DFT results

Within r2SCAN meta-GGA, LaScGa2 (space group P4/mmm) (remark: without LO-TO splitting) is found to have a top optical phonon of 201 cm-1. Li4IrO5 (space group P-1) was studied in PBEsol+U (remark: without LO-TO splitting), where its top optical phonon equals 722 cm-1.